DFT results

Pb3O4 (P42/mbc), on the r2SCAN structure by QSGW with the vertex => calculated Eg (direct) 3.02 eV
ScNi3Ga2 (P6/mmm) by r2SCAN => number of electrons in occupied 3d states per Sc atom 1.8, mean energy of the filled scandium 3d states measured from the Fermi level -2.17 eV, number of electrons in occupied 3d states per Ni atom 8.8, mean energy of the filled nickel 3d states measured from the Fermi level -2.13 eV, number of electrons in occupied 4s states per Ga atom 1.2, mean energy of the filled gallium 4s states measured from the Fermi level -7.40 eV
CaMg3O4 (Pmmm), valence-band holes by r2SCAN+SOC => highest power factor normalised by the relaxation time at 300 K with a Seebeck coefficient of magnitude no less than 100 microvolts per K 13 ×10¹⁰ W/(m K² s)
IrSbS (Pca2_1) by r2SCAN+SOC (remark: The undoped crystal's own electrons and holes change the coefficient by 10 μV/K or more up to 10¹⁸ per cm³ at 900 K, and the second set's often at heavier doping and lower temperature too. Those values hang on the gap, and on giving electrons and holes the same relaxation time. r2SCAN usually makes a gap too narrow. HSE06 gives these bands a gap of 1.79 eV) => S (undoped, τ ∝ 1/DOS, 900 K) -682 μV K⁻¹